First-principles data

compound	symmetry	method	remark	result
Fe15Si	Pm-3m	r2SCAN	-	wavelength of the dip in R(λ) 410 nm; dip reflectance 48 %
sodium tetrafluoroaurate	I4/mcm	HSE06	-	computed minimum direct band gap 4.24 eV; computed band gap in the presence of spin-orbit coupling 4.22 eV; computed minimum direct band gap with spin-orbit coupling 4.22 eV
Fm-3m CaO(100) on R3m GeTe(11-20), fit 2	-	r²SCAN+rVV10	-	work per unit area to separate the interface into two free surfaces 0.515 J m-2; shortest nearest-neighbor distance across the interface 1.84 Å; interface dipole Δ -1.47 eV
ordered Sn<sub>0.5</sub>Ge<sub>0.5</sub>Te<sub>1.75</sub>Se<sub>0.25</sub>	P1	HISS	doubtful: it relaxed to a cell whose proportions differ from the given one's by over 8%	computed E<sub>gap</sub> 0.88 eV